First-principles data

When monoclinic AuPuBr4 (C2/c) is calculated with r2SCAN+rVV10, the magnetic moment is 0.00 μB per atom. We ran r2SCAN on the (11-20) surface of CoSc7Cl12 (R-3) (ending in Cl over Cl) and found that its outer atoms move out from slab middle (Cl) is -0.09 Å. When bismuth-site antimony (Sb_Bi) in tetragonal YZrBi (I4/mmm) (1/10 substitution) is calculated with r2SCAN, the density of states within about 0.4 eV of the Fermi level is 0.923 states/eV per atom. When alpha-Zn2V2O7 (C2/c) is calculated with r2SCAN+rVV10, the formation energy is -2.26 eV per atom. When hexagonal TlCaP3O9 (P-6c2) is calculated with HSE06, the calculated least direct gap is 5.94 eV, the calculated band gap with spin-orbit coupling is 5.45 eV and the calculated least direct gap with spin-orbit coupling is 5.72 eV. We ran r2SCAN+rVV10 on YScS2Br2 (Pmm2) and found that its electron effective mass is 1.70 electron masses. We ran HSE06 on orthorhombic vanadium(IV) fluoride (VF4) (Cmmm) and found that its calculated least direct gap is 4.10 eV. We ran r2SCAN+D3(BJ) on monoclinic C2HgN2Se2 (C2/m) (under 1 GPa pressure) and found that its hole mass (harmonic mean over directions) is 0.884 m_e.